crystal  space group  theory  result
Rb4Ca3H10  I4/mmm  r2SCAN + spin-orbit coupling  spin splitting ΔEVB 0.00 meV; α (VB spin splitting) 0.00 eV Å; SOC-induced conduction-band spin splitting 0.00 meV; conduction-band spin-splitting coefficient α 0.00 eV Å
K₂CsBr₃  P3̄m1, #164  r2SCAN + spin-orbit coupling  spin splitting ΔEVB 0.00 meV; α (VB spin splitting) 0.00 eV Å; SOC-induced conduction-band spin splitting 0.00 meV; conduction-band spin-splitting coefficient α 0.00 eV Å
AuCuRb₄As₂  C2/m, #12  r2SCAN + spin-orbit coupling  spin splitting ΔEVB 0.00 meV; α (VB spin splitting) 0.00 eV Å; SOC-induced conduction-band spin splitting 0.00 meV; conduction-band spin-splitting coefficient α 0.00 eV Å
ordered InI₀.₂₅Br₀.₇₅  Cmmm, #65  r2SCAN + spin-orbit coupling  spin splitting ΔEVB 0.00 meV; α (VB spin splitting) 0.00 eV Å; SOC-induced conduction-band spin splitting 0.00 meV; conduction-band spin-splitting coefficient α 0.00 eV Å
C₁₅H₁₄BrN  Cc, #9  r2SCAN + spin-orbit coupling  spin splitting ΔEVB 0.00 meV; SOC-induced conduction-band spin splitting 0.00 meV
C₁₂H₁₀N₂PtS₂  C2/c, #15  r2SCAN + spin-orbit coupling  spin splitting ΔEVB 0.00 meV; α (VB spin splitting) 0.00 eV Å; SOC-induced conduction-band spin splitting 0.00 meV; conduction-band spin-splitting coefficient α 0.00 eV Å
IrRh₂K₃Se₆  C2/m, #12  r2SCAN + spin-orbit coupling  spin splitting ΔEVB 0.00 meV; α (VB spin splitting) 0.00 eV Å; SOC-induced conduction-band spin splitting 0.00 meV; conduction-band spin-splitting coefficient α 0.00 eV Å
Ga₂GeSe₆  C2/c, #15  r2SCAN + spin-orbit coupling  spin splitting ΔEVB 0.00 meV; α (VB spin splitting) 0.00 eV Å; SOC-induced conduction-band spin splitting 0.00 meV; conduction-band spin-splitting coefficient α 0.00 eV Å
SiSe₂  I4/mcm, #140  r2SCAN + spin-orbit coupling  spin splitting ΔEVB 0.00 meV; α (VB spin splitting) 0.00 eV Å; SOC-induced conduction-band spin splitting 0.00 meV; conduction-band spin-splitting coefficient α 0.00 eV Å
C₂H₂F₃NO  P2₁2₁2₁, #19  r2SCAN + spin-orbit coupling  spin splitting ΔEVB 2 meV; SOC-induced conduction-band spin splitting 0.00 meV
SnZrO₄  I4₁/a, #88  r2SCAN + spin-orbit coupling  spin splitting ΔEVB 0.00 meV; α (VB spin splitting) 0.00 eV Å; SOC-induced conduction-band spin splitting 0.00 meV; conduction-band spin-splitting coefficient α 0.00 eV Å
Cs2RbInCl4  P2/m  r2SCAN + spin-orbit coupling  spin splitting ΔEVB 0.00 meV; α (VB spin splitting) 0.00 eV Å; SOC-induced conduction-band spin splitting 0.00 meV; conduction-band spin-splitting coefficient α 0.00 eV Å